Zn2Sn2SbP3 (C2)
functional: r2SCAN+rVV10 and r2SCAN
square of the largest thickness-shear coupling factor k: 0.0 %
maximum effective transverse piezoelectric stress constant of a clamped thin film: 0.08 C/m2
maximum energy harvesting figure of merit: 0 GPa

CaHf2Ir2 (I4/mmm)
functional: PET-OMat-S (machine-learned potential)
single-crystal elastic constant C44: 26.36 GPa
VRH Poisson's ratio: 0.365
longitudinal sound velocity v_l (polycrystalline): 3.710 km/s
v_t (polycrystal): 1.711 km/s
Θ_D (elastic): 204.0 K

Cmcm ZrSi2(010) on Amm2 BaTiO3(100)
functional: r2SCAN+rVV10
minimum distance across the interface d_min: 2.15 Å

Fm-3m NdS (100)/Pmc2_1 ScAlN2 (110) [wurtzite (10-10)] interface
functional: r2SCAN+rVV10
minimum distance across the interface d_min: 2.45 Å
interface dipole: 0.15 eV

Sr2AuSb (Fm-3m)
functional: AFQMC
atomisation energy per atom: 3.401 eV per atom

AuAsTeO6 (P-31c), electron transport
functional: r2SCAN + spin-orbit coupling
remark: The undoped crystal's own electrons and holes change the coefficient by 10 μV/K or more up to 10²⁰ per cm³ at 300 K, up to 10²⁰ at 600 K and up to 10²⁰ at 900 K, and the second set's often at heavier doping and lower temperature too. Those values, of which some even have their sign reversed, hang on the overlap, and on giving electrons and holes the same relaxation time. r2SCAN can close a real gap
absolute Seebeck coefficient S(T = 600 K) at doping level N = 1e+18 cm⁻³: 8 uV/K
absolute Seebeck coefficient S(T = 600 K) at doping level N = 1e+19 cm⁻³: 7 uV/K
absolute Seebeck coefficient S(T = 600 K) at doping level N = 1e+20 cm⁻³: 0 uV/K

Cu2HfSe3 (C2/m), Fe(Hf) center
functional: r2SCAN with HSE06 band edges
remark: further charges may be stable
acceptor ionization energy (0/−1): 0.06 eV
trap depth E_c − E_t (0/−1): 1.21 eV

C16H12Ag2N8 (P-1), V(H)^{0} center, under H-rich conditions, 2i site with fractional coordinates 0.2, 0.92, 0.56
functional: r2SCAN+rVV10
E_f: 1.66 eV